We ran LDA on Mg4Sc (I4/m) and found that its DOS within ~0.2 eV of EF is 0.768 states/eV per atom.

We ran PET-OMAD-S (machine-learned potential) on Zn2HgSSe2 (I-4m2) and found that its average volume per atom is 23.2 A^3/atom.

When SrAgCl (P4/nmm) is calculated with vdW-DF3-opt2, the average volume per atom is 25.1 A^3/atom.

We ran r2SCAN+U+rVV10 on FeBr2Cl (C2/c) and found that its max. atomic moment is 3.94 μ_B, its spontaneous magnetization is 0.00 T and its FM stabilisation energy against the most favourable competing order is -129 meV per magnetic atom.

Experimentally, BeO (P63mc) has a band gap of 10.6 eV. When wurtzite BeO is calculated with PBE0, the computed bandgap is 10.27 eV.

When CsCl-type RuHf is calculated with PBE (remark: without LO-TO splitting), the highest Γ-point phonon frequency is 162 1/cm.

When H–Si–S–Si–CH3 dimers at +1% strain is calculated with Quantum ESPRESSO (PBE, equivalent core), the Si 2p core-level shift of the right atom is 0.84 eV.

Experiment gives ZnSe (F-43m) a band gap of 2.82 eV (zincblende, direct). When sphalerite ZnSe is calculated with HSE06, the computed bandgap is 2.52 eV.

We ran r2SCAN+U on VCrSr2O6 (Fm-3m) and found that its ρ is 5.49 g cm⁻³ and its formation energy with respect to competing phases is 50 meV per atom.

We ran PET-OMat-S+D3(BJ) (machine-learned potential) on As substituting for Se (next to 3 Mo) in WMo2S3Se3 (Cm) (1 in 9) and found that its ΔE_sub is 1.01 eV.

When Ru2SrP2 (I4/mmm) is calculated with PBE, the magnetic moment per atom is 0.00 μB per atom.

When KSbCl6 (C2/c) (gap: G0W0) is calculated with the Bethe-Salpeter equation (on r2SCAN's bands), the Eb^BSE (lowest singlet exciton) is 1.632 eV, the E(first non-dark singlet) − E(S1) is 425 meV and the exciton singlet–triplet splitting is 254.6 meV.

We ran r2SCAN on Zr2CAs (P63/mmc) and found that its ρ is 6.78 g cm⁻³, its formation energy with respect to competing phases is 29 meV per atom, its cohesive energy per atom is 6.60 eV/atom and its DOS at EF is 0.52 per eV per atom.

We ran PBE on Zn2HgSTe2 (P3m1) (remark: without LO-TO splitting) and found that its highest Γ-point phonon frequency is 282 1/cm.

When NbTaN (P3m1) is calculated with RPBE, the average volume per atom is 13.8 A^3/atom.

When MoSiAs (P4/nmm) is calculated with PBEsol, the minimum optical phonon frequency ω_min at the Γ point (imaginary modes negative) is 128.4 1/cm.